Simulation summary

DFT (r2SCAN) predicts that cubic AcGaO3 (Pm-3m) has a conventional cell volume (Z = 1) of 61.35 Å³.

hybrid DFT (HSE06) gives alpha-Zn2V2O7 (C2/c) a unit-cell volume (44 atoms) of 592.4 Å³.

DFT-PBE gives LiLaSn2O6 (P4/mmm) a unit cell volume of 135.4 Å³ and a number of formula units Z of 1.

rVV10 gives trigonal HfSn3S4Se4 (P3m1) a cell volume V (12 atoms) of 304.1 Å³.

r²SCAN+rVV10 predicts that monoclinic ScTaS4 (C2/m) has a conventional cell volume of 254.6 Å³ and a number of formula units Z of 2.

DFT (r2SCAN) predicts that tetragonal WCo2Pt (I-4m2) has a cell volume V (8 atoms) of 104.2 Å³.

DFT (r2SCAN) gives monoclinic Y2Ti4Ga3N3 (C2/c) a unit cell volume of 695.0 Å³, a number of atoms in the cell of 48 and a volume per atom of 14.48 Å³.

PET-OMat-S (machine-learned potential) predicts that hexagonal PrAuSi (P6_3mc) (remark: doubtful) has a volume of the unit cell of 136.9 Å³ and a number of atoms in the cell of 6.

DFT (r2SCAN) gives fluorite-type LuH2 a unit cell volume of 124.4 Å³ and a number of formula units Z of 4.

mBEEF predicts that tetragonal Ca4SbTe2Cl (I4/mmm) has a volume of the conventional unit cell of 514.6 Å³ and a number of atoms in the cell of 16.

DFT-PBEsol gives K2NiF4-type Ca2GeO4 a conventional cell volume (14 atoms) of 164.0 Å³ and a volume per atom of 11.71 Å³.

PET-OMat-S (machine-learned potential) predicts that rhombohedral PtCoOSe (R3m) has a conventional cell volume (hexagonal axes, 12 atoms) of 180.8 Å³ and a volume per atom of 15.07 Å³.

DFT-PBEsol gives LaNbO4 (P4/nbm) a unit cell volume (12 atoms) of 163.0 Å³ and a volume per atom of 13.59 Å³.

DFT (r2SCAN) gives triclinic Sr5Cr2N7 (P-1) a conventional cell volume (28 atoms) of 454.4 Å³.

WC predicts that trigonal LaInGeN2O2 (P3m1) has a unit cell volume (7 atoms) of 112.6 Å³.

optB86b-vdW predicts that Ca4Bi2Te3I2 (P-3m1) has a volume of the unit cell of 390.5 Å³ and a number of formula units Z of 1.

r²SCAN+rVV10 gives spinel MnCr2S4 (Fd-3m) (remark: not the ground state) a volume of the conventional unit cell of 1028 Å³ and a number of atoms in the cell of 56.

DFT-PBEsol gives Ga2AlP2Sb (P3m1) a cell volume V of 137.4 Å³, a number of formula units Z of 1 and a volume per atom of 22.90 Å³.

DFT (r2SCAN) gives BiSb (R3m) a unit cell volume (hexagonal axes, 6 atoms) of 205.1 Å³.

DFT (r2SCAN) gives cubic Fe7Al (Fm-3m) (remark: doubtful) a unit cell volume (Z = 4) of 388.6 Å³.

DFT (r2SCAN) predicts that hexagonal Y3AlN2 (P6_3/mmc) has a volume of the unit cell of 220.9 Å³ and a number of atoms in the cell of 12.

DFT (r2SCAN) gives Sr2HoTaO6 (P21/c) a cell volume V of 280.0 Å³ and a number of atoms in the cell of 20.

PET-OMAD-S (machine-learned potential) gives hexagonal ScTi6Ta (P-6m2) a volume of the conventional unit cell of 139.5 Å³, a number of atoms in the cell of 8 and a volume per atom of 17.44 Å³.

hybrid DFT (HSE06) predicts that CdCl2-type FeCl2 has a unit cell volume (hexagonal axes, Z = 3) of 224.8 Å³.

PET-OMAD-S (machine-learned potential) predicts that orthorhombic RuPtPdNi (Pmmm) has a cell volume V of 53.46 Å³ and a number of formula units Z of 1.

DFT (r2SCAN) gives Sr2RuSnO6 (P4/mmm) (remark: doubtful) a unit-cell volume (Z = 1) of 128.1 Å³.

PET-OMat-S (machine-learned potential) gives tetragonal ordered Cd0.8Hg0.2Te (I-4m2) a volume of the unit cell (20 atoms) of 730.1 Å³.

SCAN+rVV10 predicts that trigonal TiSn3S4Se4 (P3m1) has a volume of the unit cell of 288.8 Å³ and a number of formula units Z of 1.

DFT (r2SCAN) predicts that hexagonal Mg2Si (P-62m) has a volume of the conventional unit cell of 175.1 Å³ and a number of formula units Z of 3.

r²SCAN+rVV10 predicts that cubic IrPd3 (Pm-3m) has a volume of the unit cell (Z = 1) of 58.32 Å³ and a volume per atom of 14.58 Å³.

LAK predicts that rhombohedral BaAg2Zn (R-3m) has a cell volume (hexagonal axes, Z = 3) of 343.1 Å³.

DFT-PBEsol predicts that hexagonal Hf2CrN (P6_3/mmc) (remark: not the ground state) has a volume of the conventional unit cell of 116.9 Å³ and a number of formula units Z of 2.